Crystal  Space group  Theory  Result
ScGdY2S6  C2/m, #12  GGA-PBEsol  unit cell volume 428.0 Å³; number of atoms in the cell 20; volume per atom 21.40 Å³
CuCeGe2  Cmcm, #63  r²SCAN  unit-cell volume (16 atoms) 313.4 Å³; volume per atom 19.59 Å³